Calculated properties

orthorhombic Ni3As2O8 (#64); r²SCAN; conventional cell volume: 542.4 Å³; number of formula units Z: 4
AlB4N3P2 (Cm); GGA-PBEsol; conventional cell volume (Z = 2): 174.1 Å³; volume per atom: 8.704 Å³
orthorhombic Ni2SrSi (#59); GGA-PBE; conventional cell volume: 150.2 Å³; number of atoms in the cell: 8
cubic Zr2SrPbO6 (#225); r²SCAN; conventional cell volume: 572.6 Å³; number of atoms in the cell: 40
HfTi2N3 (P-3m1); GGA-PBE; conventional cell volume (6 atoms): 62.36 Å³; volume per atom: 10.39 Å³
triclinic Zn2Au3Cu4 (#2); r²SCAN; conventional cell volume (9 atoms): 126.5 Å³
MgCd2ZnSe4 (P1); GGA-PBEsol; conventional cell volume: 418.8 Å³; number of formula units Z: 2
Nowotny–Juza CdLiAs; r2SCANh; conventional cell volume: 246.2 Å³; number of formula units Z: 4; volume per atom: 20.52 Å³
cubic Ta (#229); PET-MAD-S 1.6 (machine-learned potential); conventional cell volume (2 atoms): 36.25 Å³; volume per atom: 18.13 Å³
rhombohedral NbNaO3 (#160); GGA-PBEsol; conventional cell volume (hexagonal axes): 184.8 Å³; number of formula units Z: 3
orthorhombic Ti2TaHfN4 (#47); PET-MAD-S 1.6 (machine-learned potential); conventional cell volume: 83.33 Å³; number of atoms in the cell: 8; volume per atom: 10.42 Å³
antiperovskite PbSr3O (#221); PBE+D3(BJ); conventional cell volume: 139.2 Å³; number of atoms in the cell: 5; volume per atom: 27.83 Å³